crystal	symmetry	method	result
stannite copper cadmium tin sulfide	I$\bar{4}$2m	PBE+D3	cell volume V (16 atoms) 341.9 Å³; volume per atom 21.37 Å³
Nd$_3$Gd(BO$_3$)$_4$	P1	r2SCAN	cell volume V (20 atoms) 242.6 Å³; volume per atom 12.13 Å³
TiPd$_6$Tl	P4/mmm	r2SCAN	cell volume V (8 atoms) 125.4 Å³
K$_2$HgSe	Fm$\bar{3}$m	HSE06	cell volume V (16 atoms) 518.6 Å³; volume per atom 32.41 Å³
K$_2$Pb$_2$Se$_5$	C2/c	PET-OMat-S (machine-learned potential)	cell volume V (Z = 4) 1133 Å³
θ-alumina	C2/m	MACE-MPA-0 (machine-learned potential)	cell volume V 193.1 Å³; number of formula units Z 4
Sc$_5$AlN$_6$	R32	r2SCAN	cell volume V (hexagonal axes) 463.9 Å³; number of formula units Z 3
Au$_3$NbSe$_2$STe	Cm	PBEsol	cell volume V 430.2 Å³; number of formula units Z 2
FeCoAs$_2$	P2$_1$/m	r2SCAN	cell volume V (8 atoms) 107.8 Å³
GeScInTe$_4$	I$\bar{4}$m2	PBEsol	cell volume V 404.8 Å³; number of atoms in the cell 14
CoAgCu4	Pm	PBE	cell volume V 76.75 Å³; number of atoms in the cell 6; volume per atom 12.79 Å³
wolframite-type scandium tantalate	-	r2SCAN	cell volume V (Z = 2) 139.7 Å³
Ni3Ga	Pm-3m	LDA	cell volume V 42.48 Å³; number of atoms in the cell 4
MgCu$_3$	Pm$\bar{3}$m	r2SCAN	cell volume V 51.60 Å³; number of formula units Z 1
GeTiO$_4$	Cmmm	SevenNet-l3i5+D3(BJ) (machine-learned potential)	cell volume V (12 atoms) 120.6 Å³
K3Br2Cl	I4/mmm	r2SCAN	cell volume V (12 atoms) 412.9 Å³